Ca4ZnO5 (space group I4), holes
functional: HSE06 + SOC
Seebeck coefficient at 600 K (doping 1e+18 per cm³): 843 μV/K
Seebeck coefficient at 600 K (doping 1e+19 per cm³): 645 μV/K
Seebeck coefficient at 600 K (doping 1e+20 per cm³): 447 μV/K
Seebeck coefficient at 600 K (doping 1e+21 per cm³): 247 μV/K

LaZnGa3 (space group I4mm)
functional: r²SCAN
resistivity times mean free path along worst axis: 38.4 ×10⁻¹⁶ Ω m²

Sr2RhSbO6 (space group P21/c), point defect Ni_{Rh}
functional: r2SCAN with HSE06 band edges
remark: further charges may be stable
unpaired electrons (charge -1): 2

ZnTh2N2 (space group I4/mmm)
functional: r²SCAN
formation energy: -1.34 eV/atom

Cu3ZnAl2 (space group Imma), (001) face, 12.5 Å thick film
functional: GGA-PBEsol
surface energy: 1.16 J/m2

SiTe (space group F-43m)
functional: r2SCAN-L
density of states within about 0.2 eV of the Fermi level: 0.446 states/eV per atom
mean Fermi velocity: 4.772 10⁵ m/s

InHfIrO6 (space group P42nm)
functional: r²SCAN
electron density of states mass: 12 m_e
effective density of conduction states at 300 K: 1.1e+21 per cm³
distance to the next conduction band of its spin: 0.00 eV
hole mass: 3.9 m_e
hole density of states mass: 9.2 m_e
effective density of valence states at 300 K: 7e+20 per cm³

Sc3Hf5N8 (space group R-3m)
functional: r²SCAN
electrons per atom (filled shells, Sc 3d): 1.6
band centre from the Fermi level (filled shells, Sc 3d): -4.19 eV
electrons per atom (filled shells, Hf 5d): 2.3
band centre from the Fermi level (filled shells, Hf 5d): -4.80 eV
electrons per atom (filled shells, N 2p): 4.2
band centre from the Fermi level (filled shells, N 2p): -5.31 eV

Sn2HfGeN4 (space group Cm)
functional: PET-MAD-S 1.6 (machine-learned potential)
formation energy: -0.43 eV/atom

RaNbO3 (space group Pm-3m)
functional: r²SCAN
volume: 14.2 Å³/atom

C5H6AgClN4O6 (space group P-1)
functional: r2SCAN+rVV10
calculated least direct gap: 2.89 eV

Ba2BiBr (space group R-3m)
functional: r2SCAN+rVV10 shifted to the HSE06 gap
calculated onset above band gap: 0.16 eV
onset of direct absorption at 10 per μm: 1.83 eV
direct absorption at 589 nm: 15 per μm
efficiency of an ideal solar cell 0.5 μm thick by direct absorption: 28.0 %